According to r2SCAN+rVV10, Y8PTe4Se3 (space group R-3m) has a convex hull distance ΔE_hull of 19 meV atom⁻¹, a cohesive energy per atom of 5.35 eV per atom, an electronic DOS g(E_F) of 0.37 per eV per atom, a band-structure Sommerfeld coefficient γ_band of 14.1 mJ/(mol K²), a D_calc of 5.91 g cm⁻³ and a SOC-corrected formation energy of -1.823 eV per atom.

At the r2SCAN, harmonic, at constant volume level, Ti3SiN2 (space group P63/mmc, No. 194) shows a r2SCAN harmonic phonon heat capacity at 298 K of 114.6 J/(mol K).

At the r²SCAN level, Ta3Cr3N (space group Fd-3m, No. 227) shows a phonon entropy at 50 K of 11.2 J/(mol K), a phonon entropy at 100 K of 50.4 J/(mol K), a phonon entropy at 200 K of 127.4 J/(mol K), a phonon entropy at 298 K of 184.8 J/(mol K), a phonon entropy at 600 K of 297.5 J/(mol K) and a phonon entropy at 1000 K of 385.0 J/(mol K).

At the r²SCAN level, SrPdZn2Ga (space group Imm2, No. 44) shows a convex hull distance ΔE_hull of 57 meV atom⁻¹, a cohesive energy per atom of 2.81 eV per atom, an electronic DOS g(E_F) of 0.37 per eV per atom, a band-structure Sommerfeld coefficient γ_band of 4.35 mJ/(mol K²) and a D_calc of 6.54 g cm⁻³.